First-principles data

crystal  symmetry  case  functional  remark  result
V7Si  I4/mmm, No. 139  -  r²SCAN  -  second-order elastic constant C11 281 GPa; second-order elastic constant C12 155 GPa; second-order elastic constant C13 159 GPa; second-order elastic constant C33 272 GPa; second-order elastic constant C44 47.7 GPa; second-order elastic constant C66 63.0 GPa
ordered InAs0.75P0.25  Pmm2, No. 25  -  r2SCAN with spin–orbit coupling  The undoped crystal's own electrons and holes change the coefficient by 10 μV/K or more up to 10¹⁸ per cm³ at 600 K and up to 10¹⁹ at 900 K, and the second set's often at heavier doping and lower temperature too. Those values, of which some even have their sign reversed, hang on the gap, and on giving electrons and holes the same relaxation time. r2SCAN usually makes a gap too narrow. HSE06 gives these bands a gap of 0.59 eV  intrinsic a-axis conductivity per unit relaxation time (σ_a/τ) at T = 600 K 0.19 ×10¹⁸ per Ω m s; intrinsic a-axis conductivity per unit relaxation time (σ_a/τ) at T = 900 K 0.73 ×10¹⁸ per Ω m s
zinc-blende AlSb  -  -3.6% biaxial (001) strain at constant perpendicular cell length  PET-MAD-S 1.6 (machine-learned potential)  -  minimum optical phonon frequency ω_min at the Γ point (imaginary modes negative) 331.1 cm^-1
Ba2ZnSe3  Pnma, No. 62  -  r2SCAN+rVV10  -  r.m.s. amplitude of vibration of barium parallel to the a axis at 298 K 0.111 Å; root-mean-square displacement of barium atoms along b at 298 K 0.098 Å; root mean square atomic displacement (Ba, ∥ c, 298 K) 0.105 Å; r.m.s. amplitude of vibration of zinc parallel to the a axis at 298 K 0.108 Å; root-mean-square displacement of zinc atoms along b at 298 K 0.116 Å; root mean square atomic displacement (Zn, ∥ c, 298 K) 0.106 Å